Calculated properties

Calculations on ordered Mg0.5Zn4.5Cu (#191) with DFT (r2SCAN) yield an average volume per atom of 14.3 Å³ per atom. With r²SCAN+rVV10, we obtain for YPd5Sn (#62) a heat of formation of -0.63 eV per atom. With DFT (r2SCAN), we obtain for Co5Al3 (#139) a maximum local magnetic moment of 2.22 μ_B, a μ0M of 0.76 T, a magnitude of the spin polarisation of the Fermi-level density of states of 97 % and an E(lowest non-FM order) − E(FM) of 61 meV per magnetic atom. With r²SCAN+rVV10, we obtain for SrVP (#129) a fractional change in magnetic moment per fractional change in volume of 2.20 and a B of 38.2 GPa.